crystal & symmetry & functional & conventional cell volume [Å³] & number of atoms in the cell \\
\hline
In3P2As & I-4m2 & LDA & 312.1 & 12 \\